Simulation summary

1. SrCd2Ge2 (I4/mmm): anisotropic Eliashberg theory in r²SCAN Tc (anisotropic Eliashberg, r2SCAN) 6.6 K
2. spinel CuRh2S4: anisotropic Eliashberg theory in r²SCAN Tc (anisotropic Eliashberg, r2SCAN) 3.2 K; vs experiment: superconducting temperature = 4.8 K
3. Hf3Zr3RuIn2 (P-62m): anisotropic Eliashberg theory in r²SCAN Tc (anisotropic Eliashberg, r2SCAN) 5.6 K
4. NaThRuH6 (F-43m): anisotropic Eliashberg theory in r²SCAN Tc (anisotropic Eliashberg, r2SCAN) 0.5 K
5. Sc2ZrS4 (Cmmm): anisotropic Eliashberg theory in r²SCAN Tc (anisotropic Eliashberg, r2SCAN) 3.3 K
6. HfAs (Fm-3m): anisotropic Eliashberg theory in r²SCAN Tc (anisotropic Eliashberg, r2SCAN) 7.3 K
7. Ba2Pd (R-3m): anisotropic Eliashberg theory in r²SCAN Tc (anisotropic Eliashberg, r2SCAN) 0.0 K
8. Y5GaAl2Si7 (P-6m2): anisotropic Eliashberg theory in r²SCAN Tc (anisotropic Eliashberg, r2SCAN) 5.4 K
9. Sr2Ru2Rh3B4 (Fmmm): anisotropic Eliashberg theory in r²SCAN Tc (anisotropic Eliashberg, r2SCAN) 3.3 K
10. YScS2 (P63/mmc): anisotropic Eliashberg theory in r²SCAN Tc (anisotropic Eliashberg, r2SCAN) 1.5 K
11. Mg2IrH3 (P4/mmm): anisotropic Eliashberg theory in r²SCAN Tc (anisotropic Eliashberg, r2SCAN) 0.0 K
12. Sc3AlN (Pm-3m): anisotropic Eliashberg theory in r²SCAN Tc (anisotropic Eliashberg, r2SCAN) 0.0 K